MnAl4P4Se (R3m); hybrid DFT (HSE06); mass per unit volume 2.84 g/cm3; energy above the lowest-energy combination of other phases 33 meV per atom